Task: estimate the PBEsol result for CsKCa2Bi2 in #99.
Answer: Debye temperature from elastic constants 131.5 K

Task: estimate the PET-MAD-S 1.6 (machine-learned potential) result for La4Y2SnSiC2 in #139.
Answer: Debye temperature from elastic constants 313.8 K

Q: What does PBEsol give for Cu2HgPbS2Se2 in Fmm2?
A: The Debye temperature from elastic constants is 192.7 K.

Q: What does PBEsol give for Pb3ZnSe2Te2 in #38?
A: The Debye temperature from elastic constants is 164.8 K.

Task: estimate the PBEsol result for MgRuO4 in #13.
Answer: Debye temperature from elastic constants 560.0 K

Q: What does LDA give for InAlPSb in #115?
A: The Debye temperature from elastic constants is 290.2 K.

Task: estimate the PBEsol result for Sc5GaN6 in #47.
Answer: Debye temperature from elastic constants 821.1 K

Task: estimate the PBEsol result for GaPOS3 in #1.
Answer: Debye temperature from elastic constants 304.4 K

Q: What does PBEsol give for B4Al2N3P3 in #21?
A: The Debye temperature from elastic constants is 904.1 K.

Task: estimate the PBEsol result for TiMoN2 in Amm2.
Answer: Debye temperature from elastic constants 877.9 K

Q: What does PBEsol give for RbNbS2 in P-6m2?
A: The Debye temperature from elastic constants is 376.5 K.

Task: estimate the HSE06 result for Ga5Sb2AsSe3 in #25.
Answer: Debye temperature from elastic constants 238.9 K

Q: What does PBEsol give for Nb2MoSi in #131?
A: The Debye temperature from elastic constants is 503.3 K.

Q: What does PET-OMat-S (machine-learned potential) give for TiCoGe in #62?
A: The Debye temperature from elastic constants is 442.7 K.

Q: What does r2SCAN give for V3CAs in Cmcm?
A: The Debye temperature from elastic constants is 522.0 K.

Task: estimate the PBEsol result for NaTlI2 in #160.
Answer: Debye temperature from elastic constants 100.8 K